Task: estimate the PBEsol result for Al2HfN (Immm).
Answer: lowest q = 0 optical phonon frequency ν<sub>opt</sub> (minus sign if imaginary) 170.4 cm^-1